First-principles data

| crystal | symmetry | functional | formation enthalpy [eV atom⁻¹] |
|---|---|---|---|
| ErHg | Pm-3m | DFT-r2SCAN | -0.58 |
| tetragonal Er5Tl3 | I4/mcm | DFT-r2SCAN | -0.41 |
| orthorhombic MoInO4 | Cmmm | DFT-HSE06 | -1.76 |
| TiFeNiRh | Pmmm | DFT-r2SCAN | -0.45 |